The (In(Ga) + Ga(i)) complex in monoclinic Ga2O3 was studied in HSE06 hybrid DFT, where its association energy (In(Ga)⁰ + Ga(i)³⁺ → (In(Ga)–Ga(i))³⁺, energy cost of separating the pair) equals 0.17 eV and its association energy (In(Ga)⁰ + Ga(i)¹⁺ → (In(Ga)–Ga(i))¹⁺, energy cost of separating the pair) equals 0.23 eV.
Within HSE06 hybrid DFT, the (Ca(Hf) + F(O)) complex in baddeleyite-type HfO2 (remark: the host may rearrange around Ca_Hf(0)) is found to have an association energy (neutral pair from neutral constituents, energy cost of separating the pair) of 4.79 eV.
The (Si(Hf) + Si(Hf)) complex in zircon-type HfSiO4 was studied in HSE06 hybrid DFT (remark: the host may rearrange around Si_Hf(+2)), where its association energy (Si(Hf)¹⁺ + Si(Hf)²⁺ → (Si(Hf)–Si(Hf))³⁺, energy cost of separating the pair) equals 1.66 eV.